Simulation summary

Crystal & Space group & Functional & Remark & Mixing energy relative to RbBr and AgBr in the Fm-3m structure [meV/atom] \\
\hline
RbAg3Br4 & Pm-3m & PET-OMAD-S (machine-learned potential) & doubtful: the cell and its end members may not have kept one structure & 150.7 \\